Calculated properties

Formula, Space group, Case, Functional, Result
Bi2Se2S, R-3m, at 600 K, r2SCAN+rVV10, third-order force as a percentage of the second-order force for classical thermal displacements 26; 100 × τ_4ph⁻¹/τ_total⁻¹ for heat-carrying modes 13; coherence contribution to lattice thermal conductivity in percent 17
copper germanium telluride, Imm2, -, r2SCAN+rVV10, EFG tensor eigenvalue V_zz for Cu 1.26 ×10²¹ V/m²; asymmetry parameter of the electric field gradient at Cu 0.36; absolute value of the nuclear quadrupole coupling constant of copper 6.72 MHz; highest zero-field quadrupole resonance frequency of the Cu nuclei 3.43 MHz; EFG tensor eigenvalue V_zz for Ge -5.04 ×10²¹ V/m²; asymmetry parameter of the electric field gradient at Ge 0.94